Computed values

Compound & Symmetry & System & Method & Remark & Result \\
\hline
CsTbZnSe$_3$ & Cmcm & Li on the Zn site (Li$_\text{Zn}$), at the defect's most favorable μ limit & r2SCAN+rVV10 with HSE06 band edges & further charges may be stable & formation energy E$_f$ of the defect with charge +1 for a Fermi level at the top of the valence band 0.87 eV; formation energy E$_f$ of the defect with charge 0 for a Fermi level at the top of the valence band 0.74 eV; formation energy E$_f$ of the defect with charge -1 for a Fermi level at the top of the valence band 1.05 eV \\
Sr2TeF2 & I4/mmm & F on Te's site, in the growth that favours it most & r2SCAN with HSE06 band edges & - & formation energy E$_f$ of the defect with charge +1 for a Fermi level at the top of the valence band -1.09 eV; formation energy E$_f$ of the defect with charge 0 for a Fermi level at the top of the valence band 1.13 eV; formation energy E$_f$ of the defect with charge -1 for a Fermi level at the top of the valence band 4.09 eV \\
δ-germanium(IV) sulfide & - & H interstitial defect (H$_\text{i}$), at the defect's most favorable μ limit & r2SCAN+rVV10 with HSE06 band edges & - & formation energy E$_f$ of the defect with charge +1 for a Fermi level at the top of the valence band -0.44 eV; formation energy E$_f$ of the defect with charge 0 for a Fermi level at the top of the valence band 1.94 eV; formation energy E$_f$ of the defect with charge -1 for a Fermi level at the top of the valence band 4.12 eV \\
Lu$_6$Ge$_4$O$_{17}$ & P2/c & Zr on the Lu site (Zr$_\text{Lu}$), 4g site at (0.33, 0.41, 0.69), under growth conditions most favorable to the defect & r2SCAN with HSE06 band edges & - & formation energy E$_f$ of the defect with charge +1 for a Fermi level at the top of the valence band -2.80 eV; formation energy E$_f$ of the defect with charge -1 for a Fermi level at the top of the valence band 5.62 eV \\
strontium tungstate (SrWO$_4$) & P4/nbm & O self-interstitial (O$_\text{i}$), at the defect's most favorable μ limit & r2SCAN with HSE06 band edges & further charges may be stable & formation energy E$_f$ of the defect with charge +2 for a Fermi level at the top of the valence band 1.08 eV; formation energy E$_f$ of the defect with charge +1 for a Fermi level at the top of the valence band 1.49 eV; formation energy E$_f$ of the defect with charge 0 for a Fermi level at the top of the valence band 2.77 eV; formation energy E$_f$ of the defect with charge -1 for a Fermi level at the top of the valence band 5.51 eV; formation energy E$_f$ of the defect with charge -2 for a Fermi level at the top of the valence band 8.17 eV \\
Pr$_5$Si$_2$O$_8$(SeO$_3$)$_3$F & P-1 & Cl on the O site (Cl$_\text{O}$), Wyckoff 2i, x = 0.36, y = 0.67, z = 0.09, growth conditions giving the defect its lowest formation energy & r2SCAN with HSE06 band edges & - & formation energy E$_f$ of the defect with charge +1 for a Fermi level at the top of the valence band -0.21 eV; formation energy E$_f$ of the defect with charge 0 for a Fermi level at the top of the valence band 2.00 eV; formation energy E$_f$ of the defect with charge -1 for a Fermi level at the top of the valence band 4.92 eV \\
Ba4AgAuO6 & Cmcm & Ba vacancy, site 8e at 0.35 0 0, in the growth that favours it most & r2SCAN with HSE06 band edges & further charges may be stable & formation energy E$_f$ of the defect with charge -1 for a Fermi level at the top of the valence band 3.37 eV; formation energy E$_f$ of the defect with charge -2 for a Fermi level at the top of the valence band 4.01 eV \\
Cu2MgSiTe4 & I-42m & P on Si's site, in the growth that favours it most & r2SCAN+rVV10 with HSE06 band edges & - & formation energy E$_f$ of the defect with charge +1 for a Fermi level at the top of the valence band 1.17 eV; formation energy E$_f$ of the defect with charge 0 for a Fermi level at the top of the valence band 1.83 eV; formation energy E$_f$ of the defect with charge -1 for a Fermi level at the top of the valence band 2.94 eV \\
I-copper tungsten sulfide & - & Mg on the Cu site (Mg$_\text{Cu}$), at the defect's most favorable μ limit & r2SCAN+rVV10 with HSE06 band edges & - & formation energy E$_f$ of the defect with charge +1 for a Fermi level at the top of the valence band 1.11 eV; formation energy E$_f$ of the defect with charge 0 for a Fermi level at the top of the valence band 2.54 eV; formation energy E$_f$ of the defect with charge -1 for a Fermi level at the top of the valence band 4.95 eV \\
AgInTe2 & I-42d & Ni on In's site, in the growth that favours it most & r2SCAN+rVV10 with HSE06 band edges & - & formation energy E$_f$ of the defect with charge +2 for a Fermi level at the top of the valence band 1.65 eV; formation energy E$_f$ of the defect with charge +1 for a Fermi level at the top of the valence band 1.22 eV; formation energy E$_f$ of the defect with charge 0 for a Fermi level at the top of the valence band 1.05 eV; formation energy E$_f$ of the defect with charge -1 for a Fermi level at the top of the valence band 1.43 eV; formation energy E$_f$ of the defect with charge -2 for a Fermi level at the top of the valence band 2.71 eV \\
sodium metaphosphate (NaPO$_3$) & P-1 & N on the O site (N$_\text{O}$), Wyckoff 2i, x = 0.13, y = 0.91, z = 0.24, growth conditions giving the defect its lowest formation energy & r2SCAN with HSE06 band edges & further charges may be stable & formation energy E$_f$ of the defect with charge 0 for a Fermi level at the top of the valence band 2.06 eV; formation energy E$_f$ of the defect with charge -1 for a Fermi level at the top of the valence band 4.65 eV \\
rutile stannic oxide & - & Bi on the Sn site (Bi$_\text{Sn}$), at the defect's most favorable μ limit & r2SCAN with HSE06 band edges & - & formation energy E$_f$ of the defect with charge +1 for a Fermi level at the top of the valence band -0.67 eV \\
BaSrZn$_2$O$_2$Se$_2$ & P3m1 & missing Ba atom (v$_\text{Ba}$), at the defect's most favorable μ limit & r2SCAN with HSE06 band edges & - & formation energy E$_f$ of the defect with charge +4 for a Fermi level at the top of the valence band -1.34 eV; formation energy E$_f$ of the defect with charge -1 for a Fermi level at the top of the valence band 4.05 eV; formation energy E$_f$ of the defect with charge -2 for a Fermi level at the top of the valence band 5.17 eV \\
pyrite-type CdS$_2$ & - & O on the S site (O$_\text{S}$), at the defect's most favorable μ limit & r2SCAN with HSE06 band edges & further charges may be stable & formation energy E$_f$ of the defect with charge 0 for a Fermi level at the top of the valence band 1.50 eV; formation energy E$_f$ of the defect with charge -2 for a Fermi level at the top of the valence band 3.78 eV \\
tetragonal barium titanium oxide & P4mm & K on the Ba site (K$_\text{Ba}$), at the defect's most favorable μ limit & r2SCAN with HSE06 band edges & further charges may be stable; By its imaginary polar vibration the perfect crystal would distort at 0 K, and these numbers are for the undistorted form & formation energy E$_f$ of the defect with charge -1 for a Fermi level at the top of the valence band 1.73 eV \\
4H-silicon carbide & - & P on the C site (P$_\text{C}$), 2a site at x = 0, y = 0, z = 0.19, growth conditions giving the lowest defect formation energy & r2SCAN with HSE06 band edges & further charges may be stable & formation energy E$_f$ of the defect with charge +1 for a Fermi level at the top of the valence band -0.05 eV; formation energy E$_f$ of the defect with charge 0 for a Fermi level at the top of the valence band 3.04 eV \\